According to r²SCAN+rVV10 with HSE06 band edges, Ta(110) on CaO(001) has an electron barrier of 1.19 eV.